DFT results

PBEsol+DMFT gives Fe5Pb2Ge (I4/mmm, tetragonal) a Sommerfeld constant of 93.52 mJ/(mol K²).
PBEsol+DMFT predicts that MgLa2CoC (P4/mmm, tetragonal) (P = 8 GPa) has a Sommerfeld constant of 9.375 mJ/(mol K²).
PBEsol+DMFT gives TiCo2Si6 (P-3m1, trigonal) a Sommerfeld constant of 8.208 mJ/(mol K²).
PBEsol+DMFT gives Mg2Co2Ge (P4/mbm, tetragonal) a Sommerfeld constant of 15.250 mJ/(mol K²).